First-principles data

Crystal & Symmetry & Functional & Result \\
\hline
LaCo$_{2}$SbN & Cmcm, #63 & DFT (r2SCAN) & La-site V$_{zz}$ -9.38 ×10²¹ V/m²; EFG asymmetry parameter η at the La site 0.68; magnitude of the La quadrupole coupling constant 46.7 MHz; highest ν$_{NQR}$(La) 9.53 MHz; Co-site V$_{zz}$ 1.90 ×10²¹ V/m²; EFG asymmetry parameter η at the Co site 0.37 \\
Ti$_{4}$Nb$_{4}$Ir & I4/mmm, #139 & DFT (r2SCAN) & Ti-site V$_{zz}$ 1.10 ×10²¹ V/m²; EFG asymmetry parameter η at the Ti site 0.31; magnitude of the Ti quadrupole coupling constant 6.60 MHz; highest ν$_{NQR}$(Ti) 1.40 MHz; Nb-site V$_{zz}$ 1.76 ×10²¹ V/m²; EFG asymmetry parameter η at the Nb site 0.96 \\
YScPt$_{2}$ & Amm2, #38 & DFT (r2SCAN) & Y-site V$_{zz}$ -0.97 ×10²¹ V/m²; Sc-site V$_{zz}$ -0.24 ×10²¹ V/m²; EFG asymmetry parameter η at the Sc site 0.35; magnitude of the Sc quadrupole coupling constant 1.25 MHz; highest ν$_{NQR}$(Sc) 0.265 MHz \\
Sc$_{2}$I$_{2}$Br & C2/m, #12 & r2SCAN+rVV10 & Br-site V$_{zz}$ -5.75 ×10²¹ V/m²; EFG asymmetry parameter η at the Br site 0.79; magnitude of the Br quadrupole coupling constant 42.9 MHz; highest ν$_{NQR}$(Br) 23.6 MHz \\
RbTlSr$_{2}$I$_{6}$ & R3, #146 & r2SCAN+rVV10 & Rb-site V$_{zz}$ 1.84 ×10²¹ V/m²; EFG asymmetry parameter η at the Rb site 0.00; magnitude of the Rb quadrupole coupling constant 5.93 MHz; highest ν$_{NQR}$(Rb) 2.97 MHz; Tl-site V$_{zz}$ 2.61 ×10²¹ V/m²; EFG asymmetry parameter η at the Tl site 0.00 \\
Sr$_{2}$RhZn$_{2}$ & C2/m, #12 & DFT (r2SCAN) & Rh-site V$_{zz}$ -3.74 ×10²¹ V/m²; EFG asymmetry parameter η at the Rh site 0.47 \\
Fe$_{2}$NiPt$_{4}$Cu & P4mm, #99 & DFT (r2SCAN) & Ni-site V$_{zz}$ 4.48 ×10²¹ V/m²; EFG asymmetry parameter η at the Ni site 0.00; magnitude of the Ni quadrupole coupling constant 17.5 MHz; highest ν$_{NQR}$(Ni) 8.77 MHz; Cu-site V$_{zz}$ -0.67 ×10²¹ V/m²; EFG asymmetry parameter η at the Cu site 0.00 \\
C$_{16}$H$_{15}$BrN$_{2}$O$_{2}$ & P2$_{1}$, #4 & r2SCAN+rVV10 & Br-site V$_{zz}$ 74.2 ×10²¹ V/m²; EFG asymmetry parameter η at the Br site 0.12; magnitude of the Br quadrupole coupling constant 554 MHz; highest ν$_{NQR}$(Br) 278 MHz \\